DFT (PBEsol) predicts that PdInSn4 (space group P4/mmm) has a conventional cell volume (Z = 1) of 154.8 Å³ and a volume per atom of 25.80 Å³.

PET-OMAD-S (machine-learned potential) gives the Ba-Ag-Bi compound BaAgBi (space group #194) a conventional cell volume (Z = 2) of 192.5 Å³ and a volume per atom of 32.08 Å³.